[r²SCAN] BeB2S4 [I-42m]: unit cell volume = 195.7 Å³, number of formula units Z = 2, volume per atom = 13.98 Å³
[GGA-PBEsol] TaPb2CGe2 [P3m1]: unit cell volume (Z = 1) = 134.1 Å³, volume per atom = 22.34 Å³
[r²SCAN] Sc2S [P-3m1]: unit cell volume = 62.40 Å³, number of formula units Z = 1
[vdW-DF3-opt2] HfSi5N8 [I-4]: unit cell volume = 297.0 Å³, number of formula units Z = 2, volume per atom = 10.61 Å³